| compound | symmetry | case | theory | result |
|---|---|---|---|---|
| CuAlSnSe₄ | I4̄ | electrons | HSE06 + SOC | peak relaxation-time-normalized power factor at 300 K with S at least 100 μV K⁻¹ in absolute value 1.9 ×10¹⁰ W/(m K² s) |
| In₂SiF₆ | Fm3̄m | - | HSE | theoretical minimum direct energy gap 4.69 eV; theoretical Eg^SOC 4.66 eV |